crystal & space group & functional & CIE 1976 lightness & CIELAB a* (+ red, − green) & CIE 1976 b* coordinate & C* \\
\hline
Ca$_{6}$Au$_{5}$Ga & No. 71 & DFT (r2SCAN) & 82 & 8 & 32 & 33 \\
Zr$_{6}$Pd$_{16}$Al$_{7}$ & No. 225 & DFT (r2SCAN) & 80 & 0.00 & 1 & 1 \\